DFT results

[r2SCAN+rVV10] LaTe2S in I41/amd, No. 141: V/N = 28.7 Å^3/atom
[r2SCAN] LuRh3B2 in P6/mmm, No. 191 (remark: metallic, and in good metals electrons carry most of the heat): electronic contribution to the thermal conductivity at 300 K (Wiedemann–Franz law) = 20 W/(m·K), bulk/shear modulus ratio = 2.02, longitudinal wave speed cL = 5.95 km s⁻¹, shear-wave speed cs = 3.25 km s⁻¹, average sound speed v_avg = 3.62 km s⁻¹, Debye temperature θD = 460 K, theoretical minimum κL = 1.3 W/(m·K)
[r2SCAN] Na2MgPaS4 in P2/m, No. 10: V/N = 21.7 Å^3/atom
[HSE06] TlFeO2 in P21, No. 4: calculated minimum direct band gap = 3.45 eV
[r2SCAN] Ag2SiO3 in P212121, No. 19: max. thickness-shear k² = 2.6 %, maximum e31,f of a clamped film = 0.40 C m⁻², maximum harvesting FOM (e31,f)²/(ε_0ε_r) = 2.0 GPa
[PBEsol] Cs2SrSnGeS4 in Cm, No. 8: E_form = -1.11 eV per atom
[r2SCAN] K2PaNbO6 in P4mm, No. 99: energy above the ground-state hull = 9 meV atom⁻¹, crystal binding energy relative to isolated atoms = 6.22 eV per atom, crystallographic density Dx = 5.55 g/cm^3, formation energy per atom including spin-orbit coupling = -3.075 eV per atom
[r2SCAN] PtIr2O6 in P2/m, No. 10: E_form = -0.83 eV per atom
[r2SCAN with HSE06 band edges] 10H-ZnS in P63mc, No. 186, H(i), in the growth limit that most favours this defect: ΔEf(q = +1) with the Fermi energy at the VBM = 0.40 eV, ΔEf(q = 0) with the Fermi energy at the VBM = 2.96 eV, ΔEf(q = -1) with the Fermi energy at the VBM = 4.68 eV
[HSE06+D3] In2Al2Ga2Te5Se in Cm, No. 8, ε_[010] = +3%, uniaxial: largest Ga–ligand distance in the first coordination shell = 2.710 Å, average transverse strain = -0.889 %
[r2SCAN+rVV10] Li3Ag3Sn in P63/m, No. 176, (11-21) slab: WF = 3.52 eV
[HSE06+SOC] Sr(ClO3)2 in Fdd2, No. 43, hole-type charge carriers (remark: The holes are so heavy that they may hop rather than move in bands, which the calculation assumes): maximum S²σ/τ at 300 K = 12 ×10¹⁰ W/(m K² s), maximum S²σ/τ at 600 K = 14 ×10¹⁰ W/(m K² s), maximum S²σ/τ at 900 K = 13 ×10¹⁰ W/(m K² s)
[r2SCAN] BiHfSbO6 in P-31c, No. 163: bulk/shear modulus ratio = 2.19, longitudinal wave speed cL = 5.36 km s⁻¹, shear-wave speed cs = 2.86 km s⁻¹, average sound speed v_avg = 3.19 km s⁻¹, Debye temperature θD = 396 K, theoretical minimum κL = 1.1 W/(m·K)
[r2SCAN] SnGeSi in C2/m, No. 12: lowest ω_opt(Γ) (< 0 if imaginary) = 60.75 1/cm
[r2SCAN] Ca2Ni4ZnSn3 in P-4m2, No. 115: Sn 5p PDOS per atom integrated over occupied states = 3.4, centroid of the occupied Sn 5p PDOS (EF = 0) = -2.90 eV
[HSE06] Ag2GeS3 in Cc, No. 9, (010) slab, Ag-terminated, with S beneath, from the bulk band edges: surface electron affinity (EA) = 4.59 eV
[HSE06] K2MnSnBr6 in R-3, No. 148: size of the largest magnetic moment inside any manganese atomic sphere = 4.54 Bohr magnetons
[r2SCAN+U shifted to the HSE06 gap] TlCeIn2I6 in R3, No. 146: refractive index for 589 nm light polarised normal to the c axis = 2.13, c-axis refractive index at 589 nm = 2.09
[Boltzmann equation in r2SCAN+U] CaLaMnNbO6 in P21, temperature: 300 (remark: without scattering by spins): orientation-averaged phonon thermal conductivity at T = 300 K from r²SCAN+U Boltzmann transport calculations = 2.48 W/(m·K), r2SCAN+U phonon thermal conductivity at 300 K in the direction of poorest heat conduction = 2.36 W/(m·K), lattice thermal conductivity anisotropy κ_max/κ_min at 300 K (r2SCAN+U, BTE) = 1.13
[r2SCAN] Pd3Au3Al in Cmmm: E_form = -0.32 eV per atom
[r2SCAN] Ra2HBr2F in P4/nmm: V/N = 27.7 Å^3/atom
[r2SCAN] Sr3IrN3 in P63/m: unscreened plasma frequency = 1.62 eV, Fermi-surface rms average of vF = 2.04 ×10⁵ m/s, interconnect figure of merit ρλ = 43.7 ×10⁻¹⁶ Ω m², minimum plasma energy ħω_p = 0.78 eV, max. plasma freq. = 2.57 eV, product of resistivity and electron mean free path along the most favourable axis = 19.2 ×10⁻¹⁶ Ω m²
[r2SCAN] Pt2ZnIn in I4/mmm, No. 139: In quadrupolar coupling constant CQ (absolute value) = 119 MHz, position of the highest-frequency peak in the indium NQR spectrum = 19.8 MHz
[HSE06+SOC] Ag2HgSiSe4 in I-42m: ratio of electrical conductivity to relaxation time at 600 K without doping = 0.00070 ×10¹⁸ per Ω m s, ratio of electrical conductivity to relaxation time at 900 K without doping = 0.027 ×10¹⁸ per Ω m s
[PBEsol] Ga2Al5P7 in R3m, No. 160: C13 = 45.20 GPa, C33 = 168.8 GPa, C44 = 41.97 GPa, Poisson's ratio (Voigt–Reuss–Hill average) = 0.267, estimated Vickers hardness (empirical correlation) = 7.206 GPa, polycrystalline longitudinal elastic wave velocity vl = 7.243 km s⁻¹
[PET-OMat-S (machine-learned potential)] Sc2Si3Ge3 in C2/m, No. 12: Debye temperature ΘD from the average sound velocity = 434.4 K
[r2SCAN] Fr3LiIrO4 in C2/c: average Bader charge of Fr = 0.84 e, average Bader charge of Li = 0.89 e, average Bader charge of Ir = 1.36 e, average Bader charge of O = -1.19 e
[r2SCAN] Rb3Ga2As2 in Immm, No. 71, wavelength: 1550, thickness: 10: difference in %R between polarizations (λ = 1550 nm) = 31 points
[r2SCAN and r2SCAN+rVV10] Te2SO7 in Pmn21, No. 31: maximum Pockels coefficient r_max = 11.4 pm/V, maximum n³r = 94.9 pm/V, highest n³r normalized by the relative permittivity in the field direction = 6.80 pm/V
[HSE06] CaCu3Mn3RuO12 in R-3, No. 148: size of the largest magnetic moment inside any manganese atomic sphere = 2.69 Bohr magnetons, size of the largest magnetic moment inside any ruthenium atomic sphere = 1.08 Bohr magnetons, size of the largest magnetic moment inside any copper atomic sphere = 0.71 Bohr magnetons
[r2SCAN+rVV10] La2IBr2 in C2/m, No. 12: total magnetic moment per atom = 0.03 μB per atom
[r2SCAN and r2SCAN+rVV10] monocarbonate AFm (Ca4Al2(CO3)(OH)12·5H2O) (remark: signs depend on the cell's orientation): r63 = -0.15 pm/V, r43 = 0.12 pm/V, r42 = 0.12 pm/V, r32 = -0.12 pm/V, r13 = -0.12 pm/V, r33 = 0.10 pm/V